{"formula": "HfZr2Ni4As4", "sg": "Pm", "xc": "r²SCAN", "second-order elastic constant C44 [GPa]": 79.2, "second-order elastic constant C55 [GPa]": 56.5, "second-order elastic constant C66 [GPa]": 76.8, "second-order elastic constant C15 [GPa]": -2.4, "second-order elastic constant C25 [GPa]": -4.7, "second-order elastic constant C35 [GPa]": -11.6}
{"formula": "monoclinic TlHPO3", "sg": "P2_1/c", "case": "electron transport", "xc": "HSE06 with spin–orbit coupling", "peak τ-scaled power factor σS²/τ at 300 K [×10¹⁰ W/(m K² s)]": 13, "peak τ-scaled power factor σS²/τ at 600 K [×10¹⁰ W/(m K² s)]": 29, "peak τ-scaled power factor σS²/τ at 900 K [×10¹⁰ W/(m K² s)]": 45}
{"formula": "orthorhombic potassium thallium tin bromide KTl2Sn2Br7", "sg": "Imm2", "xc": "r²SCAN+rVV10", "mean atoms-in-molecules (AIM) charge on K [e]": 0.89, "mean atoms-in-molecules (AIM) charge on Tl [e]": 0.67, "mean atoms-in-molecules (AIM) charge on Sn [e]": 1.15, "mean atoms-in-molecules (AIM) charge on Br [e]": -0.65}
{"formula": "monoclinic intermetallic Ba8RhPt2Au", "sg": "P2/m", "xc": "r²SCAN", "bulk modulus [GPa]": 23}
{"formula": "trigonal intermetallic Ca2IrZn6", "sg": "P-3m1", "xc": "r²SCAN", "V/N [Å3/atom]": 17.7}
{"formula": "tetragonal intermetallic Ni3IrGa4", "sg": "I4/mmm", "xc": "r²SCAN", "CIE L*": 74, "redness (a*)": 0.00, "b* value": 2, "chroma in the CIE L*a*b* colour space": 2}
{"formula": "hexagonal intermetallic CaAgBi", "sg": "P6_3mc", "xc": "HSE06 with spin–orbit coupling", "thermoelectric power of the undoped crystal at 300 K with density-of-states scattering [μV K⁻¹]": 62, "thermoelectric power of the undoped crystal at 600 K with density-of-states scattering [μV K⁻¹]": 66, "thermoelectric power of the undoped crystal at 900 K with density-of-states scattering [μV K⁻¹]": 58}
{"formula": "Y2Sc5", "sg": "C2/m", "xc": "r²SCAN", "magnetization M [μB per atom]": 0.00}
{"formula": "triclinic PrAg16Ga8Al7Se32", "sg": "P1", "xc": "HSEsol", "remark": "4f levels left out", "calculated bandgap energy [eV]": 1.78}
{"formula": "Sc2Cu3Ga5", "sg": "Cmc21", "xc": "r²SCAN", "plasma frequency [eV]": 3.72, "rms Fermi velocity ⟨v_F²⟩^(1/2) [×10⁵ m/s]": 4.78, "electrical resistivity times electron MFP [×10⁻¹⁶ Ω m²]": 18.3, "minimum plasma energy ħω_p [eV]": 2.23, "Drude plasma energy (maximum over directions) [eV]": 4.75, "best-axis ρλ [×10⁻¹⁶ Ω m²]": 11.9}
{"formula": "hexagonal scandium nickel arsenide Sc2NiAs2", "sg": "P6_3mc", "xc": "r²SCAN", "interband ε_2 at 0.5 eV": 5.5, "interband ε_2 at 0.75 eV": 9.0, "interband ε_2 at 1 eV": 24, "interband ε_2 at 1.25 eV": 35, "interband ε_2 at 1.5 eV": 23, "interband ε_2 at 2 eV": 15}
{"formula": "Fd-3m YNi2(100) on P4132 Mo3Al2C(100)", "xc": "r²SCAN+rVV10", "separation work [J m-2]": 4.06, "minimum interfacial distance [Å]": 1.97, "work function of YNi2 minus that of Mo3Al2C [eV]": -0.366}